Simulation summary

GaSe (gallium monoselenide), neutral Ga_Se center in a sheet, 36-atom simulation cell, Ga-rich chemical potentials by r²SCAN => formation energy 1.95 eV
hexagonal barium aluminum oxide (P63, hexagonal), V_O center, Wyckoff position 6c at (0.18, 0.68, 0.74) by HSE (remark: further charges may be stable) => transition level above valence band (+2/0) 3.13 eV, transition level below conduction band (+2/0) 2.68 eV
Al5O3N3 (Pmm2, orthorhombic) by r²SCAN (remark: signs depend on the cell's orientation) => electrons' part of the Pockels coefficient (r33) -0.25 pm/V
BaSr3Ti4O12 (P4/mmm, tetragonal), valence-band holes by r2SCAN + SOC => Seebeck coefficient at 600 K (doping 1e+18 per cm³) 800 μV/K, Seebeck coefficient at 600 K (doping 1e+19 per cm³) 602 μV/K, Seebeck coefficient at 600 K (doping 1e+20 per cm³) 404 μV/K, Seebeck coefficient at 600 K (doping 1e+21 per cm³) 211 μV/K
Au12ZnIn3 (Pmm2, orthorhombic), (010) facet by r²SCAN => surface energy 0.67 J/m²
MgTlBiCl6 (P312), +1.2% biaxial strain in the (11-20) plane by GGA-PBEsol (remark: without LO-TO splitting) => highest zone-center phonon frequency 271 cm⁻¹
Ag6ScF12 (R-3) by r²SCAN => field gradient Vzz (Ag) 5.77 ×10²¹ V/m², field gradient's asymmetry (Ag) 0.56, field gradient Vzz (Sc) 1.37 ×10²¹ V/m², field gradient's asymmetry (Sc) 0.00, quadrupole coupling size (Sc) 7.30 MHz, highest NQR line (Sc) 1.56 MHz
CoNi3Si4 (P21/m, monoclinic), cobalt–nickel anti-site defect pair, charge: 0 by r²SCAN => energy to exchange two nearby atoms -0.03 eV
HfSnPt2S8 (C2/m, monoclinic), at the lattice parameters of HfSnPt2Se8 by r2SCAN+rVV10 => mean distance to the nearest neighbour 2.510 Å, mean distance from the S site to its 3 nearest neighbours 2.521 Å
La3Rh2Ga9 (Immm) by r²SCAN => unscreened plasma energy of free electrons 2.68 eV, least unscreened plasma energy over polarisations 2.51 eV, lowest plasmon 14.06 eV, sunlight absorbed by an opaque piece 43 %, daylight through a 10 nm film 17 %, width of hyperbolic range 0.00 eV
C12H12N2O2S2Zn (Fdd2) by r2SCAN+rVV10 => field gradient Vzz (S) 19.0 ×10²¹ V/m², field gradient's asymmetry (S) 0.06, quadrupole coupling size (S) 31.8 MHz, highest NQR line (S) 15.9 MHz
Y2CoPdC (P4/mmm, tetragonal) by PET-OMat-S (machine-learned potential) => lowest optical phonon at the zone centre (negative if imaginary) 52.08 cm⁻¹
Mg2PdH4 (C2/c, monoclinic) by r²SCAN => volume 10.9 Å³ per atom
Y2Co17H3 (R-3m, rhombohedral) by r²SCAN => plasma frequency 2.97 eV, rms Fermi velocity 2.20 ×10⁵ m/s, resistivity times mean free path 19.7 ×10⁻¹⁶ Ω m², lowest plasma frequency 2.84 eV, highest plasma frequency 3.19 eV, resistivity times mean free path along best axis 17.0 ×10⁻¹⁶ Ω m²
Sr2AgZnF8 (P-1) by r²SCAN => hole mass (at 2° from [1−10]) 6.1 m_e, hole mass (at 21° from [11−1]) 36 m_e
VRuRhZn (F-43m, cubic) by WC => calculated band gap 0.00 eV